Calculations on AlTaO4 (aluminum tantalum oxide) (space group #109) with MACE-MPA-0 (machine-learned potential) yield a conventional cell volume of 255.0 Å³ and a number of formula units Z of 4.
Calculations on La2Ni4SnP3 (lanthanum nickel tin phosphide) (space group #115) with r2SCAN yield a conventional cell volume (10 atoms) of 165.1 Å³.
With HSE06, we obtain for 1T-PtS2 (space group P-3m1) (remark: it relaxed far from the starting structure) a conventional cell volume (Z = 1) of 69.66 Å³.
Calculations on GaAl3As2Sb2 (space group #6) with r2SCAN yield a conventional cell volume of 207.2 Å³, a number of atoms in the cell of 8 and a volume per atom of 25.90 Å³.
With MACE-MPA-0 (machine-learned potential), we obtain for TiCrMo2C2N2 (space group #164) a conventional cell volume of 155.9 Å³ and a number of formula units Z of 2.
Calculations on the Cr-W-Co compound Cr2WCo5 (space group #65) with SOGGA yield a conventional cell volume (Z = 2) of 173.3 Å³.
With LDA, we obtain for HfTi3Si4 (hafnium titanium silicide) (space group #31) a conventional cell volume of 235.3 Å³ and a number of formula units Z of 2.
Calculations on BaCaSnBiO6 (space group #216) with r2SCAN yield a conventional cell volume (40 atoms) of 599.5 Å³.
With r2SCAN, we obtain for Pb3Cd5S8 (lead cadmium sulfide) (space group #156) a conventional cell volume (Z = 1) of 459.9 Å³ and a volume per atom of 28.74 Å³.
With LDA, we obtain for L12 Pd3Sn (space group Pm-3m) a conventional cell volume (Z = 1) of 61.23 Å³ and a volume per atom of 15.31 Å³.
Calculations on L12 PdCu3 with PET-MAD-S 1.6 (machine-learned potential) yield a conventional cell volume (4 atoms) of 49.45 Å³.
With r2SCAN, we obtain for the Ta-Ir-Zn compound TaIrZn (space group #63) a conventional cell volume (Z = 8) of 362.9 Å³.
Calculations on BaSn2Te2S (space group Pm) with r2SCAN yield a conventional cell volume (12 atoms) of 402.7 Å³.
Calculations on the Mg-Al compound MgAl2 (space group #63) with r2SCAN yield a conventional cell volume of 213.6 Å³ and a number of formula units Z of 4.
Calculations on the Y-Sc-Pd-Sn compound Y7ScPd40Sn8 (space group #139) with r2SCAN yield a conventional cell volume of 2001 Å³ and a number of atoms in the cell of 112.
With PBEsol, we obtain for SrH2 (strontium hydride) (space group #225) a conventional cell volume (12 atoms) of 195.0 Å³.
Calculations on TiAs (space group P63/mmc) with MACE-MPA-0 (machine-learned potential) yield a conventional cell volume (Z = 4) of 140.8 Å³.
Calculations on YAlB4 (yttrium aluminum boride) (space group #55) with r²SCAN+rVV10 yield a conventional cell volume (24 atoms) of 243.8 Å³.
Calculations on ZnGeP2 (space group Pmm2) with r2SCAN yield a conventional cell volume of 79.32 Å³ and a number of atoms in the cell of 4.
With r²SCAN+rVV10, we obtain for Mg3PoSe2 (space group #44) a conventional cell volume (12 atoms) of 349.0 Å³ and a volume per atom of 29.08 Å³.
Calculations on Lu2TeS (space group #160) with r2SCAN yield a conventional cell volume (hexagonal axes) of 276.0 Å³ and a number of atoms in the cell of 12.
Calculations on Sr2ZnN2 (strontium zinc nitride) (space group #139) with LDA yield a conventional cell volume of 179.2 Å³, a number of formula units Z of 2 and a volume per atom of 17.92 Å³.
With r²SCAN+rVV10, we obtain for K2HfI6 (potassium hafnium iodide) (space group #87) a conventional cell volume of 726.1 Å³ and a number of atoms in the cell of 18.
Calculations on BaMo4As3 (barium molybdenum arsenide) (space group #123) with r2SCAN yield a conventional cell volume of 162.8 Å³ and a number of formula units Z of 1.
Calculations on GaAl2As3 (space group I-4m2) with r2SCAN yield a conventional cell volume of 274.1 Å³, a number of atoms in the cell of 12 and a volume per atom of 22.84 Å³.
With PBEsol, we obtain for β-brass (CuZn) (space group #221) a conventional cell volume of 24.72 Å³ and a number of atoms in the cell of 2.
With r2SCAN, we obtain for ScZr3N5 (scandium zirconium nitride) (space group #12) a conventional cell volume of 473.0 Å³ and a number of atoms in the cell of 36.
With r2SCAN, we obtain for YGe2NbO8 (space group #119) a conventional cell volume (24 atoms) of 285.8 Å³ and a volume per atom of 11.91 Å³.
Calculations on TaSi5C5Sn (space group #143) with PET-OMat-S (machine-learned potential) yield a conventional cell volume of 148.4 Å³ and a number of atoms in the cell of 12.
With r2SCAN, we obtain for KPtTaTe3 (potassium platinum tantalum telluride) (space group #11) a conventional cell volume of 341.5 Å³ and a number of atoms in the cell of 12.
Calculations on the Ti-Re compound TiRe (space group #65) with PBE yield a conventional cell volume (4 atoms) of 60.88 Å³.
Calculations on RbYbO2 (space group R-3m) with r2SCAN yield a conventional cell volume (hexagonal axes) of 197.0 Å³, a number of atoms in the cell of 12 and a volume per atom of 16.42 Å³.